Formula; Symmetry; Functional; Result
rhombohedral strontium lanthanum zirconium oxide (SrLa₂ZrO₆); R-3; GGA-PBEsol; "lowest zone-center optical phonon frequency (negative if imaginary) 116.4 cm-1; mean electronic dielectric constant ε_∞ 4.506; directionally averaged long-wavelength refractive index 2.123; optical birefringence (extraordinary minus ordinary) -0.033"
orthorhombic Sn₂GeSiO₈; Imm2; PET-MAD-S 1.6 (machine-learned potential); lowest zone-center optical phonon frequency (negative if imaginary) 106.1 cm-1